rhombohedral gallium fluoride by HSE06 => E_f -2.76 eV/atom; vs lab value: formation enthalpy -1163 kJ/mol, or -3.0134 eV/atom (298 K)
Zn₃Ag₂F₈ (C2/m), free carriers (electrons) by r2SCAN + SOC => Seebeck coefficient (1e+18 cm⁻³ doping, 600 K) -494 μV/K, Seebeck coefficient (1e+19 cm⁻³ doping, 600 K) -298 μV/K, Seebeck coefficient (1e+20 cm⁻³ doping, 600 K) -124 μV/K
Sn₃InAu₄La₂ (P4̄m2) by r²SCAN => unscreened Drude plasma energy 4.57 eV, smallest eigenvalue of the unscreened plasma frequency tensor 3.73 eV, energy of the lowest plasmon mode 11.69 eV, localized surface plasmon resonance quality factor −ε_1/ε_2 at 633 nm 0.08, total solar absorptance of an opaque surface 42 %, luminous transmittance of a 10 nm thick film 24 %
TaSiO₄ (P1̄) by r²SCAN => mean atomic volume 12.6 Å³/atom
OsNaKBr₆ (P3̄1c) by r2SCAN+rVV10 => electron effective mass in the ab plane 21 m₀, conduction-band effective mass along c 17 m₀
CdAlSbS (R3m), at 300 K by r2SCAN+rVV10 => median MFP of heat-carrying phonons 100 nm, median v_g of heat-carrying phonons 2.1 km s⁻¹, τ_median of heat-conducting phonons 47 ps
ScLi₃Cl₆ (C2) by r²SCAN => self-trapped hole level depth 3.03 eV, hole self-trapping energy 1.029 eV
cadmium chloride (CdCl₂) (R3̄m), free carriers (electrons) by r2SCAN + SOC => Seebeck coefficient (1e+18 cm⁻³ doping, 600 K) -461 μV/K, Seebeck coefficient (1e+19 cm⁻³ doping, 600 K) -267 μV/K, Seebeck coefficient (1e+20 cm⁻³ doping, 600 K) -102 μV/K
BaPtAs (P213) by r²SCAN => bulk modulus B_0 77 GPa
Ta4FePt (P4/mcc) by r²SCAN => net magnetic moment μ 0.13 μ_B/atom
Y₃LuO₆ (C2), N incorporated on the O sublattice (NO), 4c site at fractional coordinates (0.14, 0.38, 0.26), growth optimized for forming this defect by r2SCAN with HSE06 band edges (remark: further charges may be stable) => formation energy at the VBM for charge state +3 -2.08 eV, formation energy at the VBM for charge state +2 -0.99 eV, formation energy at the VBM for charge state 0 2.17 eV, formation energy at the VBM for charge state -1 4.59 eV
SnIr₄SrP₂ (P4/mmm) by r²SCAN => reflectance at a wavelength of 450 nm 45 %, reflectance at a wavelength of 550 nm 44 %, reflectance at a wavelength of 633 nm 44 %, reflectance at a wavelength of 650 nm 45 %
Mg3Y3Pd2Au (P-62m), (10-10) surface, 12.9 Å film by HSE06 (remark: doubtful: it includes the strain energy of another functional's geometry) => surface energy 1.18 J/m²
Sc3ZrAl2 (P4/mmm) by r²SCAN => E_f -0.33 eV/atom
melilite-type CuSr₂Si₂O₇ by r²SCAN => shortest Si–O distance 1.60 Å, shortest Cu–O distance 1.92 Å, shortest Sr–O distance 2.56 Å
CrInO₃ (R3̄), T = 600 K by r2SCAN+U => wavenumber below which vibrational modes carry 50% of the heat current 69 1/cm, wavenumber below which vibrational modes carry 90% of the heat current 183 1/cm
In₂CuPS₂ (I4̄m2), (001)-oriented surface, terminated by a half-occupied layer of Cu over S by r²SCAN => surface energy 0.29 J/m²
PuAc₂Na₃Se₆ (C2/m) by r2SCAN+rVV10 => E(VB) − E(VB−1) in the spin channel of the valence-band maximum 0.11 eV, magnitude of the VBM offset between spin channels 1.02 eV
rhombohedral Co₁₇Gd₂ by r²SCAN => normalized volume derivative of the magnetic moment, (V/M)(dM/dV) 0.46
Ag4CuCl7 (Cm) by r2SCAN+U+rVV10 => E_f -0.61 eV/atom
Pd₂Ru₃Nb₃ (Pmmm) by r²SCAN (remark: metallic, and in good metals electrons carry most of the heat) => Pugh's ratio B/G 2.33, v_l 5.91 km s⁻¹, transverse speed of sound 3.09 km s⁻¹, average speed of sound 3.45 km s⁻¹, characteristic Debye temperature Θ 414 K, glass limit of κ_lat 1.1 W/m·K
Mn2SnS4 (Cmmm) by r²SCAN => shortest Sn–S distance 2.55 Å, shortest Mn–S distance 2.60 Å
Sn₃Pd₂Mg₂Sr₂Ge (C2) by PET-OMat-S (machine-learned potential) => bulk modulus B_0 51 GPa
CaSr₃Ba₂Te₆ (C2/m) by r2SCAN+rVV10 => mean atomic volume 38.3 Å³/atom
C₅H₉DyN₂O₈ (C222₁) by r2SCAN+rVV10 => shortest N–H distance 1.02 Å, shortest H–C distance 1.09 Å, shortest C–O distance 1.25 Å, shortest Dy–O distance 2.28 Å
OsCoSrO₆ (P312) by r2SCAN+U => number of electrons in occupied 3d states per Co atom 7.1, occupied Co 3d band center relative to the valence band maximum -2.88 eV, number of electrons in occupied 5d states per Os atom 4.8, occupied Os 5d band center relative to the valence band maximum -5.99 eV, number of electrons in occupied 2p states per O atom 4.9, occupied O 2p band center relative to the valence band maximum -3.87 eV
SiP (C2/m) by r2SCAN+rVV10 => shear modulus 25.0 GPa, elastic modulus (E) 60.4 GPa, ν 0.21, mass density 2.37 g/cm^3, bulk modulus (K) 21.5 GPa, A_U 6.6; vs lab value: SiP (Cmc21): density 2.4 g/cm³ (powder)
Ag₂TlICl₂ (P2₁/m) by r2SCAN+rVV10 => electron effective mass 0.59 m₀
dicobalt germanide (Co₂Ge) (P4/nmm), (001)-oriented surface, d_slab = 5.8 Å by GGA-PBEsol => surface energy 1.32 J/m²
SrCaSn2Te4 (P2/m) by r2SCAN+rVV10 => C46 16.3 GPa
rock-salt manganese mononitride, T = 600 K by r²SCAN => wavenumber below which vibrational modes carry 50% of the heat current 142 1/cm, wavenumber below which vibrational modes carry 90% of the heat current 397 1/cm
CoMgSb (R3̄m) by r²SCAN => E_f -0.14 eV/atom